Computed values

Calculations on LaCu3O4 (lanthanum copper oxide) (Pm-3n) with r2SCAN+U yield an absorption cross section per unit volume of a small sphere in water from 400 to 700 nm of 4.2 μm²/μm³ and an absorption cross section per unit volume of a small sphere in water from 700 to 1350 nm of 13 μm²/μm³.

Calculations on Ti3Cu2Pd intermetallic (P4/mmm) with GGA-PBEsol yield a min. optical phonon freq. at Γ (imag. as negative) of 85.66 cm⁻¹.

With r2SCAN+rVV10, we obtain for La4AsPS2 (P2/m) an imaginary part of the dielectric constant due to interband transitions at 3 eV of 5.4 and an imaginary part of the dielectric constant due to interband transitions at 5 eV of 6.9.

Calculations on p-type carriers in Ag2HgSiTe2Se2 (C2) with r2SCAN + spin-orbit coupling (remark: The undoped crystal's own electrons and holes change the coefficient by 10 μV/K or more up to 10¹⁸ per cm³ at 600 K and up to 10¹⁹ at 900 K, and the second set's often at heavier doping and lower temperature too. Those values, of which some even have their sign reversed, hang on the gap, and on giving electrons and holes the same relaxation time. r2SCAN usually makes a gap too narrow. HSE06 gives these bands a gap of 0.88 eV) yield an absolute Seebeck coefficient S(T = 600 K) at doping level N = 1e+18 cm⁻³ of 499 uV/K, an absolute Seebeck coefficient S(T = 600 K) at doping level N = 1e+19 cm⁻³ of 431 uV/K, an absolute Seebeck coefficient S(T = 600 K) at doping level N = 1e+20 cm⁻³ of 257 uV/K and an absolute Seebeck coefficient S(T = 600 K) at doping level N = 1e+21 cm⁻³ of 114 uV/K.

Calculations on NaCl-type ytterbium monoselenide with PBE+D3 yield a shear modulus (isotropic average) of 43.7 GPa, an isotropic Young's modulus of 105 GPa, an isotropic Poisson's ratio of 0.195, an elastic constant C11 of 159 GPa, an elastic constant C12 of 6.1 GPa and an elastic constant C13 of 6.1 GPa.

With r2SCAN+rVV10, we obtain for C6H14F2MoN2O4 (C2/c) an E above hull of 162 meV atom⁻¹, an E_coh of 4.42 eV atom⁻¹ and a D_calc of 1.97 g/cm^3.

Calculations on the point defect As_S in Ba2SH2 (P-3m1) (substitution level 1/6) with HSE yield a substitution energy of 3.32 eV.

Calculations on RbAcMnSe3 (P21/m) with r2SCAN+rVV10 yield a ΔE_f of -1.67 eV atom⁻¹.

Calculations on Sr2Au6Ge3 (strontium gold germanide) (P-62m) with r²SCAN yield a modulus of the germanium nuclear quadrupole coupling e²Qq/h of 7.23 MHz and a highest-frequency Ge NQR line of 1.19 MHz.

Calculations on K2CaMnCl6 (R-3) with r2SCAN+U+rVV10 yield a highest spin moment in any atom-centred sphere of 4.49 Bohr magnetons.

With r²SCAN, we obtain for HfTiMnIn intermetallic (P4mm) a N(E_F) with SOC of 0.57 per eV per atom.

With r2SCAN+rVV10, we obtain for RbNaAl2Br8 (rubidium sodium aluminum bromide) (R-3) a density of states effective mass for electrons of 0.36 m0, an effective density of states at the conduction band edge at room temperature of 5.4e+18 per cm³, an energy separation to the next conduction band of 1.08 eV, a m_h of 8.7 m0, a hole DOS effective mass of 17 m0 and an effective density of states in the valence band at room temperature of 1.7e+21 per cm³.

With BEEF-vdW, we obtain for Mn3Ir (Pm-3m) a net spin moment of 0.64 Bohr magnetons per atom.

Calculations on the point defect Si_Al in MgAl2TiO6 (magnesium aluminum titanium oxide) (R3) (Wyckoff position 3a (0, 0, 0.21)) with r2SCAN with HSE06 band edges yield a number of unpaired electrons in the +1 charge state of 0.00 and a number of unpaired electrons in the 0 charge state of 1.

Calculations on the (011) surface of Rb3AsO4 (Pnma) (ending in Rb over RbO, from the bulk band edges) with HSE yield a VBM depth below vacuum of 5.34 eV.

Calculations on Ba3Cd2Sc2P2O5 (I4/mmm) with r²SCAN yield a mean atomic volume of 18.3 Å³ per atom.

Calculations on P4/mmm FePt(100) on P42/mnm SnO2(100) with r2SCAN+rVV10 with HSE06 band edges (remark: this method failed a lab check: a barrier's change between two metals on one substrate) yield an n-type SBH of -0.509 eV and a p-type SBH of 3.36 eV.

Calculations on the (001) surface of BaCr2(P2O7)2 (P-1) (ending in O over PO, from the bulk band edges) with r2SCAN+U yield a surface electron affinity (EA) of 5.54 eV.

Calculations on Ga vacancy in Cu2GaAlO4 (P-3m1) with r2SCAN with HSE06 band edges (remark: further charges may be stable) yield an E(2-/3-) - E_VBM of 1.20 eV and an E_CBM - E(2-/3-) of 1.69 eV.

With GGA-PBEsol, we obtain for Mg3Te2Se (Immm) a bulk modulus B_0 of 54 GPa.

Calculations on Pd2AgSn (P4/mmm) with GGA-PBEsol (remark: without LO-TO splitting) yield a highest phonon wavenumber at q = 0 (without LO–TO splitting) of 165 cm⁻¹.

Calculations on CeCuOS (P4/nmm) with r2SCAN shifted to the HSE06 gap yield an index of refraction at 589 nm for light polarized perpendicular to the c-axis of 2.58 and a c-axis refractive index at 589 nm of 2.46.

With HSE, we obtain for the point defect V_C in 3C-silicon carbide (F-43m) a spin magnetic moment in the +2 charge state of 0 Bohr magnetons, a spin magnetic moment in the +1 charge state of 1 Bohr magnetons and a spin magnetic moment in the 0 charge state of 0 Bohr magnetons.

Calculations on Co2Mn3Ti(PO4)6 (P1) with r2SCAN+U yield a m_e* along [110] of 0.81 m0 and a m_e* along [1−10] of 0.96 m0.

With r²SCAN, we obtain for Ba6O5F (C2/m) a bulk modulus B_0 of 71 GPa.

Calculations on Y2Cu2Al intermetallic (Immm) with r²SCAN yield an absorption cross section per unit volume of a small sphere in water from 400 to 700 nm of 30 μm²/μm³ and an absorption cross section per unit volume of a small sphere in water from 700 to 1350 nm of 4.3 μm²/μm³.

Calculations on TiNb3Ru4 (P4/mmm) with r²SCAN yield a mean Bader basin volume V_Bader of Ti of 9.1 Å3, a mean Bader basin volume V_Bader of Nb of 13.4 Å3 and a mean Bader basin volume V_Bader of Ru of 18.7 Å3.

With r²SCAN, we obtain for CaZn2Al intermetallic (Cmcm) a reflectivity (450 nm) of 65 %, a reflectivity (550 nm) of 59 %, a reflectivity (633 nm) of 66 % and a reflectivity (650 nm) of 67 %.

With r²SCAN, we obtain for Sr2Au4SnGe3 (strontium gold tin germanide) (P-4m2) a resistivity–mean free path product along the worst axis of 22.1 ×10⁻¹⁶ Ω m².

With HSE, we obtain for a nearest-neighbor F_O–Sr_La pair in hexagonal lanthanum(III) oxide (P-3m1) (remark: a level of F_O(0) may be missing) a binding energy of the complex (energy released on pairing) for neutral pair from neutral constituents of 4.74 eV.

With r²SCAN, we obtain for Ti4SnSb (titanium tin antimonide) (I4mm) a maximum atomic magnetic moment μ_max of 0.68 Bohr magnetons, a J_s of 0.00 T, a modulus of the electron spin polarization P(E_F) of 0.00 % and an energy of the lowest non-ferromagnetic order relative to the ferromagnetic state of -5 meV per magnetic atom.

With SevenNet-l3i5 (machine-learned potential), we obtain for SnGeSi (P3m1) (-2% equibiaxial strain in (0001)) a min. optical phonon freq. at Γ (imag. as negative) of 43.94 cm⁻¹.